compound, symmetry, system, method, remark, result
BaNb4O6, P4/mmm, -, DFT-r2SCAN, -, specific heat capacity at 300 K 0.373 J/g·K; electronic contribution to the heat capacity 2 J/(mol K)
NiTa2Te2O10, P-1, -, r2SCAN+U, -, phonon entropy at 50 K 22 J/(mol K); phonon entropy at 100 K 80 J/(mol K); phonon entropy at 200 K 200 J/(mol K); phonon entropy at 298 K 303 J/(mol K); phonon entropy at 600 K 525 J/(mol K); phonon entropy at 1000 K 706 J/(mol K)
DyMn4Al8, I4/mmm, -, DFT-r2SCAN, -, convex hull distance ΔE_hull 0.0 meV per atom; D(E_F) 0.30 per eV per atom; bare electronic specific heat coefficient γ 9.1 mJ/(mol K²); ρ_calc 4.95 g/cm3; M_tot (excl. 4f) 0.00 μB per formula unit
YbRhGe, Pnma, -, DFT-r2SCAN, -, convex hull distance ΔE_hull 0.0 meV per atom; cohesive energy per atom 4.70 eV per atom; D(E_F) 1.06 per eV per atom; bare electronic specific heat coefficient γ 7.53 mJ/(mol K²); ρ_calc 10.49 g/cm3; E_form (SOC) -0.947 eV per atom
a-As8Ge14Te78, -, -, r2SCAN+rVV10, a learned potential made the glass, phonon entropy S_ph (T = 300 K) 5.89 k_B per atom; ZPE 18.8 meV per atom
FeGa4Al, I4/mcm, uniaxial strain ε = +3% along [110], PBEsol+DMFT, -, electronic specific heat coefficient 16.518 mJ/(mol K²)
LaAu2ZnSi, I-4m2, -, DFT-r2SCAN, -, convex hull distance ΔE_hull 52 meV per atom; cohesive energy per atom 4.02 eV per atom; D(E_F) 0.39 per eV per atom; bare electronic specific heat coefficient γ 4.55 mJ/(mol K²); ρ_calc 10.22 g/cm3; E_form (SOC) -0.667 eV per atom
Co3Ga2, P4/mmm, -, DFT-r2SCAN, -, convex hull distance ΔE_hull 19 meV per atom; cohesive energy per atom 4.10 eV per atom; D(E_F) 0.51 per eV per atom; bare electronic specific heat coefficient γ 6.05 mJ/(mol K²); ρ_calc 9.06 g/cm3
Sc3Au2Al4, C2/m, -, DFT-r2SCAN, -, convex hull distance ΔE_hull 46 meV per atom; cohesive energy per atom 4.38 eV per atom; D(E_F) 0.56 per eV per atom; bare electronic specific heat coefficient γ 11.88 mJ/(mol K²); ρ_calc 6.37 g/cm3; E_form (SOC) -0.700 eV per atom
BaSrCu2As4, Amm2, -, DFT-r2SCAN, -, convex hull distance ΔE_hull 34 meV per atom; cohesive energy per atom 3.61 eV per atom; D(E_F) 0.27 per eV per atom; bare electronic specific heat coefficient γ 5.12 mJ/(mol K²); ρ_calc 6.14 g/cm3
B30Ti64W6 amorphous alloy, -, -, DFT-r2SCAN, a learned potential made the glass, phonon entropy S_ph (T = 300 K) 2.73 k_B per atom; ZPE 55.7 meV per atom
K5Pu3O12, P-62m, -, DFT-r2SCAN, -, convex hull distance ΔE_hull 0.0 meV per atom; cohesive energy per atom 4.86 eV per atom; D(E_F) 0.22 per eV per atom; bare electronic specific heat coefficient γ 10.6 mJ/(mol K²); ρ_calc 5.46 g/cm3; E_form (SOC) -2.533 eV per atom
Rb2PdSnBr6, Fm-3m, -, r2SCAN+rVV10, -, convex hull distance ΔE_hull 87 meV per atom; cohesive energy per atom 3.02 eV per atom; D(E_F) 0.19 per eV per atom; bare electronic specific heat coefficient γ 4.6 mJ/(mol K²); ρ_calc 4.56 g/cm3; E_form (SOC) -1.171 eV per atom
AlCrGeO6, P42nm, -, r2SCAN+U, -, convex hull distance ΔE_hull 76 meV per atom; D(E_F) 0.08 per eV per atom; bare electronic specific heat coefficient γ 1.71 mJ/(mol K²); ρ_calc 4.99 g/cm3
MnCr(PO4)2, P21/m, -, r2SCAN+U, -, phonon entropy at 50 K 6 J/(mol K); phonon entropy at 100 K 32 J/(mol K); phonon entropy at 200 K 102 J/(mol K); phonon entropy at 298 K 169 J/(mol K); phonon entropy at 600 K 328 J/(mol K); phonon entropy at 1000 K 467 J/(mol K)
Rh4AgCu, Amm2, on the lattice of Co4AgCu, PBEsol+DMFT, -, electronic specific heat coefficient 24.636 mJ/(mol K²)
LiIrIn2, Fm-3m, -, PET-OMAD-S (machine-learned potential), -, lowest optical phonon frequency at Γ (imaginary shown as negative) 125.3 cm-1; direction-averaged CLTE at 300 K 13.83 ppm/K; mode-averaged Grüneisen parameter at T = 300 K 1.966; constant-pressure heat capacity at 300 K 95.72 J/(mol K); S(298.15 K) 145.24 J/(mol K)
CuGaSnSe4, I-4, -, r2SCAN+rVV10, -, phonon entropy at 50 K 38.5 J/(mol K); phonon entropy at 100 K 102.2 J/(mol K); phonon entropy at 200 K 199.5 J/(mol K); phonon entropy at 298 K 263.9 J/(mol K); phonon entropy at 600 K 382.9 J/(mol K); phonon entropy at 1000 K 471.1 J/(mol K)
V4CrFe, P4/mmm, (001) in-plane biaxial strain of +1%, PBEsol+DMFT, -, electronic specific heat coefficient 11.490 mJ/(mol K²)
LaCuAl5, P4/mmm, -, DFT-r2SCAN, -, convex hull distance ΔE_hull 159 meV per atom; cohesive energy per atom 3.90 eV per atom; D(E_F) 0.32 per eV per atom; bare electronic specific heat coefficient γ 5.32 mJ/(mol K²); ρ_calc 4.18 g/cm3
Li2ZnGeS4, Pc, -, DFT-r2SCAN, -, phonon entropy at 50 K 18.4 J/(mol K); phonon entropy at 100 K 60.0 J/(mol K); phonon entropy at 200 K 141.6 J/(mol K); phonon entropy at 298 K 206.4 J/(mol K); phonon entropy at 600 K 336.0 J/(mol K); phonon entropy at 1000 K 435.2 J/(mol K)
VWSi2C4, P3m1, -, PBEsol+DMFT, -, electronic specific heat coefficient 6.448 mJ/(mol K²)
RbHPo, Amm2, -, r2SCAN+rVV10, -, convex hull distance ΔE_hull 16 meV per atom; cohesive energy per atom 2.46 eV per atom; D(E_F) 0.47 per eV per atom; bare electronic specific heat coefficient γ 3.36 mJ/(mol K²); ρ_calc 4.97 g/cm3; E_form (SOC) -0.564 eV per atom
YCo2B6, Immm, -, PBEsol+DMFT at 600 K with a fixed double counting, -, "DMFT magnetic-ion character of the band-edge states (lesser of the two edge values, 0 if there is no gap or a broad band defines it) 0.00 %; electronic heat capacity coefficient by DMFT 7.2 mJ/(mol K²)"